Calculated properties

r²SCAN run on K2LaIrO6 [Fm-3m, no. 225] finished: maximum local moment m_max = 0.69 Bohr magnetons, net magnetization = 0.00 T, unsigned degree of spin polarisation at EF = 0.0 %, min(E_non-FM) − EFM = -20.7 meV per magnetic atom
r²SCAN run on SrLaCuTiO6 [F-43m, no. 216] finished: maximum local moment m_max = 1.01 Bohr magnetons, net magnetization = 0.00 T, min(E_non-FM) − EFM = -93.9 meV per magnetic atom
r²SCAN run on TlFe(CO3)2 [R-3c, no. 167] finished: maximum local moment m_max = 3.95 Bohr magnetons, net magnetization = 0.00 T, min(E_non-FM) − EFM = -29 meV per magnetic atom
r²SCAN run on NaLiCoN [Pmmm] finished: maximum local moment m_max = 1.40 Bohr magnetons, net magnetization = 0.00 T, min(E_non-FM) − EFM = -360 meV per magnetic atom
r²SCAN run on MnNi4Ga [Cmcm, no. 63] finished: maximum local moment m_max = 3.50 Bohr magnetons, net magnetization = 0.89 T, unsigned degree of spin polarisation at EF = 18 %, min(E_non-FM) − EFM = 52 meV per magnetic atom
r²SCAN run on Ag2CuF4 [Cmce, no. 64] finished: maximum local moment m_max = 0.73 Bohr magnetons, net magnetization = 0.00 T, min(E_non-FM) − EFM = -67 meV per magnetic atom
r²SCAN run on MnRhH2 [R-3m, no. 166] finished: maximum local moment m_max = 3.67 Bohr magnetons, net magnetization = 0.00 T, unsigned degree of spin polarisation at EF = 0.0 %, min(E_non-FM) − EFM = -50 meV per magnetic atom
r²SCAN+rVV10 run on NiTcCl6 [Fm-3m, no. 225] finished: maximum local moment m_max = 2.08 Bohr magnetons, net magnetization = 0.27 T, min(E_non-FM) − EFM = 18 meV per magnetic atom
r²SCAN+U run on LiFe2F7 [C2/c, no. 15] finished: maximum local moment m_max = 4.07 Bohr magnetons, net magnetization = 0.00 T, min(E_non-FM) − EFM = -126 meV per magnetic atom
r²SCAN run on NiPdO2 [R-3m] (remark: the magnetic order is undecided) finished: maximum local moment m_max = 1.03 Bohr magnetons, net magnetization = 0.29 T, unsigned degree of spin polarisation at EF = 74 %, min(E_non-FM) − EFM = 1 meV per magnetic atom
r²SCAN run on Fe5NiAs6 [Cm] finished: maximum local moment m_max = 2.67 Bohr magnetons, net magnetization = 0.18 T, unsigned degree of spin polarisation at EF = 15 %, min(E_non-FM) − EFM = -77.5 meV per magnetic atom
r²SCAN run on MnOsSi [Pnma, no. 62] finished: maximum local moment m_max = 3.75 Bohr magnetons, net magnetization = 0.00 T, unsigned degree of spin polarisation at EF = 0.0 %, min(E_non-FM) − EFM = -103 meV per magnetic atom
r²SCAN+rVV10 run on CrMoAs2O6 [P-31c] finished: maximum local moment m_max = 2.14 Bohr magnetons, net magnetization = 0.00 T
r²SCAN run on tetragonal spinel cadmium manganite finished: maximum local moment m_max = 3.25 Bohr magnetons, net magnetization = 0.00 T, min(E_non-FM) − EFM = -61 meV per magnetic atom
r²SCAN+U run on Ni2Co2O5 [Cm] finished: maximum local moment m_max = 2.94 Bohr magnetons
r²SCAN run on K6Fe2Ge5As7 [Cm, no. 8] finished: maximum local moment m_max = 3.06 Bohr magnetons, net magnetization = 0.00 T, min(E_non-FM) − EFM = -197 meV per magnetic atom